Computed values

We ran the study of a defect in DD-RSH-CAM (in r2SCAN+rVV10's lattice) on an arsenic interstitial in GeAs₂Te₄ (space group R3̄m, #166) and found that its DD-RSH-CAM depth of the defect's deepest level from the nearer band edge is 0.08 eV.